NiGaS2Br2 in Pmm2, sheet, 2 layers / rVV10 (remark: doubtful) / cleavage energy: 0.32 J m-2
scacchite (MnCl2) in R-3m, sheet, 3 layers / rev-vdW-DF2 (remark: not the ground state) / cleavage energy: 0.21 J m-2
Sn3ZnO4 in Pmm2, isolated sheet, 1-layer slab / LDA (remark: doubtful: it relaxed to a cell whose proportions differ from the given one's by over 8%) / cleavage energy: 0.43 J m-2
Nb4SiTe4 in Pbam, isolated sheet, layer count 2 / PET-MAD-S 1.6+D3(BJ) (machine-learned potential) / cleavage energy: 0.37 J m-2